KLiThSe3 [Cmcm] by r2SCAN+rVV10 shifted to the HSE06 gap -> E_onset (direct absorption, α = 1/μm) 3.45 eV, calculated E_onset − E_g 0.33 eV, E_onset (direct absorption, α = 10/μm) 3.64 eV, α at 589 nm (direct transitions only) 0.00 per μm, ideal solar cell efficiency for a 0.5 μm thick absorber with direct absorption only 1.3 %
K2CoV2O7 [P-421m] by r2SCAN+U and HSE06 (remark: signs depend on the cell's orientation) -> piezoelectric matrix element d14 (strain-charge form) 3.9 pC/N, piezoelectric matrix element d36 (strain-charge form) -3.2 pC/N
Ba7AgAu4 [Cm] by r2SCAN -> density of states at the Fermi level 0.68 per eV per atom
amorphous germanium-silicon-sulfur (40 at.% Ge, 18 at.% Si and 42 at.% S) by a learned potential -> density 2.936 g/cm3, number density 37.16 atoms/nm³, ⟨r⟩ 3.108